[r2SCAN] Ta2Se (space group No. 12): Ta 5d PDOS at E_F (states/eV/Ta atom) = 0.63, Se 4p PDOS at E_F (states/eV/Se atom) = 0.12
[r2SCAN] Ga3Ni4Mn (space group No. 166): Mn 3d PDOS at E_F (states/eV/Mn atom) = 0.32, Ni 3d PDOS at E_F (states/eV/Ni atom) = 0.51, Ga 4s PDOS at E_F (states/eV/Ga atom) = 0.048, Ga 4p PDOS at E_F (states/eV/Ga atom) = 0.24
[r2SCAN] ScWRh6 (space group P4/mmm): Sc 3d PDOS at E_F (states/eV/Sc atom) = 0.24, W 5d PDOS at E_F (states/eV/W atom) = 0.38, Rh 4d PDOS at E_F (states/eV/Rh atom) = 0.53
[r2SCAN] Al4ZrLa (space group No. 216): La 5d PDOS at E_F (states/eV/La atom) = 0.48, La 4f PDOS at E_F (states/eV/La atom) = 0.035, Zr 4d PDOS at E_F (states/eV/Zr atom) = 0.91, Al 3p PDOS at E_F (states/eV/Al atom) = 0.058
[r2SCAN] ordered Sr0.5Ca0.5Pt5 (space group No. 47): Sr 4d PDOS at E_F (states/eV/Sr atom) = 0.11, Ca 3d PDOS at E_F (states/eV/Ca atom) = 0.080, Pt 5d PDOS at E_F (states/eV/Pt atom) = 0.54
[r²SCAN+rVV10] La6As3P2Te (space group No. 12): Te 5p PDOS at E_F (states/eV/Te atom) = 0.042
[r2SCAN] PtWTi2 (space group No. 123): Ti 3d PDOS at E_F (states/eV/Ti atom) = 0.56, W 5d PDOS at E_F (states/eV/W atom) = 0.84, Pt 5d PDOS at E_F (states/eV/Pt atom) = 0.25
[r2SCAN] Ag5PtPd4 (space group No. 2): Pd 4d PDOS at E_F (states/eV/Pd atom) = 0.69, Pt 5d PDOS at E_F (states/eV/Pt atom) = 0.89, Ag 4d PDOS at E_F (states/eV/Ag atom) = 0.060